First-principles data

- Si2Sn (I4_1/amd, No. 141), -0.75% (001) biaxial strain: PBEsol energy relative to the unstrained cell 1.060 meV/atom, mean in-plane stress, positive in tension -0.926 GPa
- scheelite-type GeO4Zr, (001) plane strained biaxially by +1.5%, remaining dimensions unchanged: PBEsol energy relative to the unstrained cell 8.191 meV/atom, mean in-plane stress, positive in tension 8.142 GPa
- Pd7V (I4/mmm, No. 139), +1% (110) biaxial strain: MEAM (force field) energy relative to the unstrained cell 2.601 meV/atom, mean in-plane stress, positive in tension 2.840 GPa
- wurtzite MgTe (P6_3mc, No. 186), -1.5% (0001) biaxial strain: PBEsol energy relative to the unstrained cell 2.836 meV/atom, mean in-plane stress, positive in tension -0.909 GPa